First-principles data

## Au8Cu7Mo (space group Fmmm), close pair
HSE results
remark: doubtful: it includes the strain energy of another functional's geometry
interaction energy of the pair (negative for attraction): -2.043 eV